First-principles data

Within r²SCAN and r²SCAN+rVV10, ZnSiSb2 (I-42d) is found to have an ordinary refractive index of 3.754 and a n_c of 3.800.
SiBr₃ (R3̄) (at 2 GPa) was studied in rVV10, where its lowest Γ-point phonon frequency excluding acoustic modes (imaginary reported as negative) equals 38.88 cm⁻¹.
Na₂HgSiS₂Se₂ (C2) was studied in PBEsol, where its low-frequency dielectric constant equals 15.
Within HISS+SOC, the (010) face of RbHg₂InTe₄ (I222) (4.4 Å film) is found to have a surface electron affinity χ of 3.1 eV.